First-principles data

We ran r2SCAN meta-GGA on LaRhF6 (Fm-3m) (remark: has imaginary modes) and found that its highest infrared-active longitudinal optical mode frequency is 621 cm-1. When nickel(II) perrhenate (NiRe$_2$O$_8$) (No. 12) is calculated with r2SCAN+U+rVV10 and HSE06, the highest infrared-active longitudinal optical mode frequency is 1039 cm-1.